| compound | symmetry | functional | result |
|---|---|---|---|
| BaCu₅P₂Zn | P4/mmm | DFT (r2SCAN) | number of electrons in occupied 3p states per P atom 4.5; occupied P 3p band centre relative to E_F -3.60 eV |
| Sr2ZnPN | P21/m | DFT (r2SCAN) | number of electrons in occupied 3d states per Zn atom 9.9; barycentre of the filled part of the Zn 3d band referenced to the valence band edge E_v -7.05 eV; number of electrons in occupied 3p states per P atom 4.8; barycentre of the filled part of the P 3p band referenced to the valence band edge E_v -2.13 eV; number of electrons in occupied 2p states per N atom 4.8; barycentre of the filled part of the N 2p band referenced to the valence band edge E_v -1.60 eV |